Computed values

Formula, Space group, System, Method, Remark, Result
rhombohedral LaTl₂CsF₆, No. 146, -, r2SCAN meta-GGA, -, electron effective mass 0.66 electron masses
monoclinic Bi₅In₅Mg₂, No. 12, -, r2SCAN+rVV10, -, field gradient Vzz (Mg) 0.70 ×10²¹ V/m²; field gradient's asymmetry (Mg) 0.62; quadrupole coupling size (Mg) 3.37 MHz; highest NQR line (Mg) 0.948 MHz
film of Pn-3m SiC₂N₄ (100) on Immm Na₂PtO₂ (010), -, -, r2SCAN+rVV10, -, shortest distance across 2.37 Å
huntite CaMg₃C₄O₁₂, -, Caᵢ defect, r2SCAN with HSE06 band edges, further charges may be stable, transition level above valence band (+1/0) 4.91 eV; transition level below conduction band (+1/0) 2.13 eV